| Crystal | Space group | Method | Result |
|---|---|---|---|
| rhombohedral AlIn₂GaO₆ | R3 | MACE-MPA-0 (machine-learned potential) | conventional cell volume (hexagonal axes) 329.8 Å³; number of formula units Z 3 |
| zinc-blende GaN | F-43m | GFN1-xTB (tight binding) | conventional cell volume (8 atoms) 103.3 Å³; volume per atom 12.91 Å³ |
| rhombohedral TiSnSi₈C₁₀ | R3m | PBE | conventional cell volume (hexagonal axes) 679.1 Å³; number of atoms in the cell 60 |
| CrB-type NiB | - | r²SCAN | conventional cell volume 63.21 Å³; number of atoms in the cell 8 |
| tetragonal Ba₂HfO₄ | I4/mmm | r2SCAN+rVV10 | conventional cell volume (14 atoms) 231.7 Å³ |
| rhombohedral CaMgTe₂ | R-3m | r2SCAN+rVV10 | conventional cell volume (hexagonal axes, 12 atoms) 347.0 Å³; volume per atom 28.92 Å³ |
| monoclinic FeNi₄Cu₂ | C2/m | PBEsol | conventional cell volume (14 atoms) 150.3 Å³ |
| InGaSeTe | R3m | RPBE+D3 | conventional cell volume (hexagonal axes) 368.5 Å³; number of atoms in the cell 12 |
| monoclinic Sr₂Lu₂Cu₂Se₃S₃ | Cm | r²SCAN | conventional cell volume 538.3 Å³; number of formula units Z 2 |
| tetragonal VS₂ | P4₂/mnm | HSE06 | conventional cell volume (6 atoms) 101.4 Å³ |
| tetragonal CaPt(CN)₄ | P4/mmm | r²SCAN | conventional cell volume (10 atoms) 174.0 Å³; volume per atom 17.40 Å³ |
| monoclinic ScZrFeGe₂ | C2/m | HSE03 | conventional cell volume 335.1 Å³; number of formula units Z 4; volume per atom 16.75 Å³ |